amorphous 66.7SiO$_2$–19.3Al$_2$O$_3$–14B$_2$O$_3$ (mol%) | r²SCAN+rVV10 (remark: a learned potential made the glass) | electronic dielectric constant 2.25 | static dielectric constant 4.46
amorphous 74.3ZnO–12In$_2$O$_3$–7.8Ga$_2$O$_3$–6SnO$_2$ (mol%) | r²SCAN+rVV10 (remark: a learned potential made the glass) | electronic dielectric constant 4.25 | static dielectric constant 14.6
amorphous 76ZnO–24HfO$_2$ (mol%) | r²SCAN+rVV10 (remark: a learned potential made the glass) | electronic dielectric constant 4.07 | static dielectric constant 15.8
amorphous 47ZrO$_2$–31TiO$_2$–11HfO$_2$–11MgO (mol%) | r²SCAN+rVV10 (remark: a learned potential made the glass) | electronic dielectric constant 4.77 | static dielectric constant 25.6